We ran DFT-r2SCAN on La4Ag in I4/mmm and found that its Drude plasma frequency is 3.18 eV, its root-mean-square Fermi velocity is 3.99 ×10⁵ m/s, its figure of merit ρ0λ is 20.8 ×10⁻¹⁶ Ω m², its smallest intraband plasma frequency is 1.87 eV, its largest principal plasma frequency is 3.66 eV and its resistivity–mean free path product along the best axis is 15.9 ×10⁻¹⁶ Ω m².

When SrMg9Ga3 in C2/m is calculated with DFT-r2SCAN, the Drude plasma frequency is 5.02 eV, the root-mean-square Fermi velocity is 7.67 ×10⁵ m/s, the figure of merit ρ0λ is 16.3 ×10⁻¹⁶ Ω m², the smallest intraband plasma frequency is 4.26 eV, the largest principal plasma frequency is 6.16 eV and the resistivity–mean free path product along the best axis is 12.3 ×10⁻¹⁶ Ω m².

We ran r2SCAN+rVV10 on Ca8Sb5S in I-4 and found that its Drude plasma frequency is 1.61 eV, its root-mean-square Fermi velocity is 2.47 ×10⁵ m/s, its figure of merit ρ0λ is 50.7 ×10⁻¹⁶ Ω m², its smallest intraband plasma frequency is 1.60 eV, its largest principal plasma frequency is 1.62 eV and its resistivity–mean free path product along the best axis is 49.8 ×10⁻¹⁶ Ω m².

We ran DFT-r2SCAN on SrRh6Sn6 in Immm and found that its Drude plasma frequency is 3.91 eV, its root-mean-square Fermi velocity is 6.12 ×10⁵ m/s, its figure of merit ρ0λ is 22.0 ×10⁻¹⁶ Ω m², its smallest intraband plasma frequency is 1.81 eV, its largest principal plasma frequency is 6.24 eV and its resistivity–mean free path product along the best axis is 9.08 ×10⁻¹⁶ Ω m².

We ran DFT-r2SCAN on TiTcBe4 in F-43m and found that its Drude plasma frequency is 2.91 eV, its root-mean-square Fermi velocity is 2.27 ×10⁵ m/s, its figure of merit ρ0λ is 15.0 ×10⁻¹⁶ Ω m² and its spin polarisation of the current is -1 %.

When Ag3GeBr2F6 in C2/m is calculated with DFT-r2SCAN, the Drude plasma frequency is 1.33 eV, the root-mean-square Fermi velocity is 1.66 ×10⁵ m/s, the figure of merit ρ0λ is 49.4 ×10⁻¹⁶ Ω m², the smallest intraband plasma frequency is 0.93 eV, the largest principal plasma frequency is 1.66 eV and the resistivity–mean free path product along the best axis is 33.3 ×10⁻¹⁶ Ω m².

When ScZn2In in P4/mmm is calculated with DFT-r2SCAN, the Drude plasma frequency is 6.20 eV, the root-mean-square Fermi velocity is 6.82 ×10⁵ m/s, the figure of merit ρ0λ is 9.46 ×10⁻¹⁶ Ω m², the smallest intraband plasma frequency is 5.92 eV, the largest principal plasma frequency is 6.71 eV and the resistivity–mean free path product along the best axis is 8.24 ×10⁻¹⁶ Ω m².

We ran DFT-r2SCAN on CaLaIr2Al in Imm2 and found that its Drude plasma frequency is 3.65 eV, its root-mean-square Fermi velocity is 4.45 ×10⁵ m/s, its figure of merit ρ0λ is 17.9 ×10⁻¹⁶ Ω m², its smallest intraband plasma frequency is 2.49 eV, its largest principal plasma frequency is 5.06 eV and its resistivity–mean free path product along the best axis is 10.1 ×10⁻¹⁶ Ω m².